Simulation summary

SrNpBr6 (space group R-3) by r2SCAN+U -> size of the Br NMR quadrupolar coupling CQ 104 MHz, position of the highest-frequency peak in the bromine NQR spectrum 52.8 MHz